{"compound": "Cu3Al with 3/6 substitution of Al atoms by Zn", "method": "r²SCAN", "volume change relative to the constituent elements [%]": -3.27, "Δ_fH [eV/atom]": -0.138, "energy relative to the lowest-energy decomposition products [eV/atom]": -0.0099}
{"compound": "co-substituted Ni3Sn4 (Au on 3/9 Ni sites, Sb on 1/12 Sn sites)", "method": "r²SCAN", "volume change relative to the constituent elements [%]": -8.71, "Δ_fH [eV/atom]": -0.201, "energy relative to the lowest-energy decomposition products [eV/atom]": 0.027}
{"compound": "Cu3Sb with 2/6 substitution of Sb atoms by Pb", "method": "r²SCAN", "volume change relative to the constituent elements [%]": -9.70, "Δ_fH [eV/atom]": 0.129, "energy relative to the lowest-energy decomposition products [eV/atom]": 0.12}
{"compound": "Au5Sn with Zn on 2 of 20 Au sites and Al on 1 of 4 Sn sites", "method": "r²SCAN", "remark": "it fails the test of stability", "volume change relative to the constituent elements [%]": 0.0957, "Δ_fH [eV/atom]": -0.0985, "energy relative to the lowest-energy decomposition products [eV/atom]": 0.045}
{"compound": "Ni3Al with 2/5 substitution of Al atoms by Sb", "method": "r²SCAN", "volume change relative to the constituent elements [%]": -13.7, "Δ_fH [eV/atom]": -0.296, "energy relative to the lowest-energy decomposition products [eV/atom]": 0.0094}
{"compound": "co-substituted Pd2Ga (Ni on 8/16 Pd sites, Pb on 2/8 Ga sites)", "method": "r²SCAN", "remark": "it fails the test of stability", "volume change relative to the constituent elements [%]": -11.8, "Δ_fH [eV/atom]": -0.333, "energy relative to the lowest-energy decomposition products [eV/atom]": 0.097}
{"compound": "Cu6Sn5 with 4/10 substitution of Sn atoms by Sb", "method": "r²SCAN", "volume change relative to the constituent elements [%]": -7.89, "Δ_fH [eV/atom]": -0.00253, "energy relative to the lowest-energy decomposition products [eV/atom]": 0.026}
{"compound": "NiSb3", "method": "r²SCAN", "volume change relative to the constituent elements [%]": -7.99, "Δ_fH [kJ/mol]": -50.4, "energy relative to the lowest-energy decomposition products [kJ/mol]": 6.0, "E [GPa]": 101, "bulk elastic modulus [GPa]": 79, "modulus of elasticity in shear [GPa]": 39}